{"formula": "Nd4N2Cl3", "sg": "P-3m1", "xc": "r2SCAN, with a whole hole", "cross-section at the first peak of the N K edge with a whole hole [Mb]": 2.137, "first peak of the N K edge with a whole hole [eV]": 398.31, "first inflection of the N K edge with a whole hole [eV]": 397.7, "tallest peak of the N K edge with a whole hole [eV]": 398.3}